Compound & Symmetry & Method & Result \\
\hline
Sc2Ni3Be intermetallic & R-3m & r2SCAN & total spin moment 0.00 μB per formula unit \\
LaThN2 & P63/mmc & r2SCAN & total spin moment 0.53 μB/formula unit \\
PbThV2O8 & I-4m2 & r2SCAN & net moment per formula unit 0.00 μB \\
Ba3SrZr2Re2O12 & Pn-3m & r2SCAN & total magnetic moment per formula unit 0.00 μB \\
lead niobium oxide PbNb2O6 & C2/c & r2SCAN & total spin moment per formula unit 0.00 μB \\
Rh2TiGe & I4/mmm & r2SCAN & magnetic moment 0.00 μB per formula unit \\
yttrium manganese iron oxide YMnFeO4 & P2/m & r2SCAN & net magnetic moment 0.00 μB per formula unit \\
vanadium copper germanide V12CuGe3 & Pmmm & r2SCAN & total spin moment 0.00 μB per formula unit \\